crystal & symmetry & functional & result \\
\hline
SbGa$_{2}$P$_{2}$As & Imm2 & GGA-PBE & cell volume V 285.8 Å³; number of atoms in the cell 12 \\
YSc$_{3}$InN$_{5}$ & Imm2 & MACE-MPA-0 (machine-learned potential) & volume of the conventional unit cell (20 atoms) 249.1 Å³ \\
Tl3In5Te4 & P3m1 & GGA-PBEsol & cell volume 376.9 Å³; number of atoms in the cell 12; volume per atom 31.41 Å³ \\
Co2InGe2 & P-3m1 & r²SCAN & unit cell volume (5 atoms) 75.29 Å³; volume per atom 15.06 Å³ \\